Calculated properties

Q: What does HSE06 give for a C_N center in ScGa3N4 [Cm] (site 2a at 0.31 0 0.3)?
A: The photoluminescence linewidth at room temperature for recombination of a conduction-band electron with the defect in charge state 0 is 0.50 eV.